1. Li3PS4 in Pmn21: r²SCAN volume of the conventional unit cell 314.7 Å³, number of atoms in the cell 16, volume per atom 19.67 Å³
2. trigonal TiAgAl2 in P3m1, #156: PBE volume of the conventional unit cell (4 atoms) 67.23 Å³
3. RaCd18Zn17Se35S in Cm: HSEsol volume of the conventional unit cell 3662 Å³, number of formula units Z 2
4. rhombohedral CoPtSi4 in R-3m, #166: r²SCAN volume of the conventional unit cell (hexagonal axes) 254.2 Å³, number of formula units Z 3, volume per atom 14.12 Å³